With r²SCAN+rVV10, we obtain for AgAu2SnTe4 [I-42m, No. 121] an unscreened Drude plasma frequency ħω_p of 3.08 eV, a lowest of the three principal unscreened plasma energies of 2.96 eV, a lowest plasmon energy of 12.39 eV, a solar absorptivity of the opaque material of 65 %, a light transmittance τ_v of a 10 nm layer of 55 % and a spectral width of the hyperbolic regime of 0.00 eV. Calculations on CaMg2Rh2 [P4/mbm] with DFT (r2SCAN) yield a distance between the nearest magnesium and rhodium atoms of 2.69 Å and a distance between the nearest calcium and magnesium atoms of 2.99 Å. With hybrid DFT (HSE06), we obtain for CuMg2Co3O8 [R3m, No. 160] a maximum absolute local magnetic moment on Cu (atomic-sphere integration) of 0.85 Bohr magnetons and a maximum absolute local magnetic moment on O (atomic-sphere integration) of 0.24 Bohr magnetons. Calculations on Ag2CdSiS4 [Pmn2_1, No. 31] with r²SCAN+rVV10 yield a shear elastic modulus of 15 GPa and a modulus of elasticity of 42 GPa. Calculations on interstitial copper (Cu_i) in ZnBr2 [I4_1/acd, No. 142] with r²SCAN+rVV10 with HSE06 band edges yield a transition level ε(+/-) measured from the VBM of 3.54 eV. Calculations on YRh4In3 [R-3m, No. 166] with DFT (r2SCAN) yield a 4d orbital population per Y atom (occupied states) of 2.1, an occupied Y 4d band centre relative to E_F of -3.21 eV, a 4d orbital population per Rh atom (occupied states) of 8.5, an occupied Rh 4d band centre relative to E_F of -2.59 eV, a 5s orbital population per In atom (occupied states) of 1.0 and an occupied In 5s band centre relative to E_F of -6.81 eV. Calculations on orthorhombic GeS [Pnma, No. 62] with r²SCAN+rVV10 yield an average atomic basin volume of germanium from Bader analysis of 18.2 Å³ and an average atomic basin volume of sulfur from Bader analysis of 23.9 Å³. With r²SCAN+rVV10, we obtain for CrTe3 [P21/c] an energy above the convex hull of 2 meV atom⁻¹, a crystal binding energy relative to isolated atoms of 3.10 eV/atom, a ρ_calc of 6.18 g/cm^3 and a formation energy with SOC of -0.281 eV/atom. Calculations on YWN2 [P63/mmc] with DFT (r2SCAN) yield an incompressibility of 255 GPa. With DFT (r2SCAN), we obtain for Ca2Rh3O8 [C2/m, No. 12] a volume of 12.7 A^3/atom. Calculations on C6H12N2S2 [P2_1/c, No. 14] with r²SCAN+rVV10 yield an average C Bader charge of 0.19 e, an average H Bader charge of 0.11 e, an average N Bader charge of -1.12 e and an average S Bader charge of -0.12 e. With DFT (r2SCAN), we obtain for Ba3In4Sn4 (001) [Immm, No. 71] (terminated by Sn over 2 In) a workfunction of 4.36 eV.